Computed values

Compound & Space group & Theory & Remark & Result \\
\hline
Na4Cr4PAs3 & Pmm2 & DFT-PBE & another spin order may be lower & total spin moment 9.06 μB/formula unit \\
Ruddlesden–Popper K$_{2}$Eu$_{2}$Ti$_{3}$O$_{10}$ & - & DFT-r2SCAN & - & total spin moment 12.00 μB/formula unit \\
NaBiCd2Se4 & P-3m1 & DFT-r2SCAN & - & net magnetic moment 0.00 μB/formula unit \\
Cu$_{2}$CdGeTe$_{2}$Se$_{2}$ & Fmm2 & DFT-r2SCAN & - & net magnetic moment 0.00 μB per formula unit \\
Cs$_{2}$KMoBr$_{6}$ & Fm$\bar{3}$m & DFT-r2SCAN & other calculations of this phase find no net moment & total magnetic moment 3.0 μB per formula unit \\
MoReO6 & Fm-3m & DFT-r2SCAN & - & total spin moment per formula unit 0.00 μB \\
FeCo$_{2}$Ir & Fm$\bar{3}$m & DFT-r2SCAN & - & net moment per formula unit 8.03 μB \\
ZrCrN$_{2}$ & P$\bar{6}$m2 & DFT-HSE06 & another spin order may be lower & net moment 2.03 μB/formula unit \\
PrMnSiH & P4/nmm & DFT-r2SCAN & 4f moments left out & magnetic moment 0.00 μB/formula unit \\
TiCo & P4/nmm & vdW-DF2 & another spin order may be lower & magnetic moment 0.95 μB per formula unit \\
Fe$_{5}$O$_{6}$ & P$\bar{1}$ & r²SCAN+U & - & total magnetic moment per formula unit 0.00 μB \\
Co$_{3}$Pt & Pmmn & DFT-r2SCAN & - & magnetic moment per formula unit 6.03 μB \\